Computed values

Sr2OSe in P2_1/c; r²SCAN+rVV10 shifted to the HSE06 gap; refractive index at 589 nm (along a): 2.11; refractive index at 589 nm (perpendicular to the ab plane): 2.12; refractive index at 589 nm (along b): 2.12
BaSrNp2O6 in Cmmm; r²SCAN shifted to the HSE06 gap; refractive index at 589 nm (along a): 2.04; refractive index at 589 nm (along b): 2.05; refractive index at 589 nm (along c): 2.09